Calculated properties

MACE-MPA-0 (machine-learned potential) predicts that FePdOTe (space group P4/nmm, #129) (uniaxial strain ε = -0.5% along [110]) (remark: doubtful: this method may have relaxed the cell to another structure than the given one; without LO-TO splitting) has a highest optical phonon frequency at Γ of 482 cm^-1.
r²SCAN gives Pt3IrSr2Si4 (space group P-4m2, #115) a bulk modulus K of 131 GPa.
r²SCAN+rVV10 gives ThAc3Cs3Se8 (space group R-3m, #166) an electric field gradient Vzz at Cs of -9.27 ×10²¹ V/m², a quadrupole asymmetry parameter for cesium of 0.26, a modulus of the cesium nuclear quadrupole coupling e²Qq/h of 0.769 MHz, a max. NQR freq. (Cs) of 0.164 MHz, an electric field gradient Vzz at Ac of 14.7 ×10²¹ V/m² and a quadrupole asymmetry parameter for actinium of 0.21.
r²SCAN+rVV10 predicts that Sr3GaP3 (space group Cmce) has an energy separation ΔE to the next valence band of 0.02 eV.
HSE06 predicts that ScCuAl4Ge2 (space group R-3m) (+3.6% shear strain between [0001] and [11-20]) has a calculated energy gap of 0.00 eV.
r²SCAN gives Ba3Ag2Zn3 (space group Cmcm) an electric field gradient Vzz at Ag of 9.84 ×10²¹ V/m² and a quadrupole asymmetry parameter for silver of 0.24.
r²SCAN+rVV10 with HSE06 band edges gives V_{S} in 1T-platinum disulfide (space group P-3m1, #164) (defect formation energy minimized over growth conditions) a defect formation enthalpy with the Fermi energy at midgap of 1.80 eV.
r²SCAN predicts that Sc2GeSe (space group R-3m) has a modulus of the germanium nuclear quadrupole coupling e²Qq/h of 6.31 MHz, a max. NQR freq. (Ge) of 1.05 MHz, an electric field gradient Vzz at Se of -0.90 ×10²¹ V/m² and a quadrupole asymmetry parameter for selenium of 0.00.
r²SCAN+rVV10 shifted to the HSE06 gap predicts that CaSrP2 (space group P-62m, #189) has a refractive index for 589 nm light polarised normal to the c axis of 2.83 and a refractive index nc at 589 nm of 3.68.
r²SCAN predicts that SnZrNa2S4 (space group P2/m, #10) has a N(EF) with SOC of 0.06 per eV per atom.
r²SCAN predicts that Zn2Sr2O2SeS (space group P3m1, #156) has an εs of 10.3.
r²SCAN predicts that Nb5Se4 (space group I4/m, #87) has a V/N of 18.9 Å3/atom.
PET-OMat-S (machine-learned potential) predicts that Ni5Pt (space group P-6m2, #187) has a V/N of 11.9 Å3/atom.
HSE06 predicts that AlScMnS2Se2 (space group P1, #1) has a density ρ of 3.154 g/cc, a mean nearest-neighbour distance of 2.350 Å, a unit cell dimension a of 5.903 Å, a b lattice parameter of 5.941 Å, a length of lattice vector c of 6.654 Å and an average distance between Sc and its 4 nearest neighbours of 2.517 Å.
HSE06 gives KVO2(SO4)·H2O (space group P2_12_12_1, #19) a calculated energy gap of 3.08 eV.
r²SCAN+rVV10 gives MoWTeSe3 (space group P-6m2, #187) (T/K = 300) a median group velocity of heat-carrying phonons along the direction of highest thermal conductivity of 2.1 km/s and a median lifetime of the phonons responsible for heat conduction along the easiest heat-flow direction of 44 ps.